hybrid DFT (HSE06) predicts that the sodium barium iron fluoride NaBaFe2F9 in P21/c has a calculated band gap of 5.27 eV.